Simulation summary

Within GGA-PBEsol, HfSiO4 (I41/amd) is found to have a self-trapped electron level depth (ab initio polaron equations) of 1.20 eV, a max. atomic displacement (electron polaron) of 0.08 Å, an rms radius of the self-trapped electron of 2.1 Å, an energy gain on electron self-trapping from the first-principles polaron equations of 0.44 eV, a self-trapped hole level depth from the polaron equations of 1.57 eV and a maximum atomic displacement around the self-trapped hole of 0.14 Å.